Calculated properties

compound & symmetry & method & result \\
\hline
orthorhombic MgSeO3 & Pnma, orthorhombic & DFT (r2SCAN) & energy above the hull (EAH) 45 meV per atom; cohesive energy E_c 4.30 eV atom⁻¹; density ρ 3.64 g/cm^3 \\
monoclinic CrP2O7 & P2_1, monoclinic & r²SCAN+U & energy above the hull (EAH) 24 meV per atom; density ρ 3.04 g/cm^3 \\
monoclinic AuTeO4 & C2/m, monoclinic & DFT (r2SCAN) & energy above the hull (EAH) 61 meV per atom; cohesive energy E_c 3.44 eV atom⁻¹; density ρ 8.36 g/cm^3; ΔH_f (incl. SOC) -0.591 eV atom⁻¹ \\
monoclinic Rb3CdFe2F9 & C2, monoclinic & r²SCAN+U & energy above the hull (EAH) 1 meV per atom; density ρ 4.69 g/cm^3 \\
monoclinic Ca4NS & P2/m, monoclinic & r²SCAN+rVV10 & energy above the hull (EAH) 88 meV per atom; cohesive energy E_c 3.99 eV atom⁻¹; density ρ 2.13 g/cm^3 \\
triclinic ZnTiSb2O6 & P1, triclinic & DFT (r2SCAN) & energy above the hull (EAH) 77 meV per atom; cohesive energy E_c 4.79 eV atom⁻¹; density ρ 5.54 g/cm^3; ΔH_f (incl. SOC) -1.951 eV atom⁻¹ \\
ZnN2F2 & P-3m1 & r²SCAN+rVV10 & energy above the hull (EAH) 75 meV per atom; cohesive energy E_c 4.12 eV atom⁻¹; density ρ 3.21 g/cm^3 \\
monoclinic Pb3Cu2I8 & C2/m, monoclinic & r²SCAN+rVV10 & energy above the hull (EAH) 35 meV per atom; cohesive energy E_c 2.78 eV atom⁻¹; density ρ 5.90 g/cm^3; ΔH_f (incl. SOC) -0.468 eV atom⁻¹ \\